- Li3W2N4 (R-3m): r²SCAN volume of the conventional unit cell (hexagonal axes) 283.0 Å³, number of formula units Z 3
- La2AgSi3 (P-6m2): LDA volume of the conventional unit cell (Z = 1) 128.6 Å³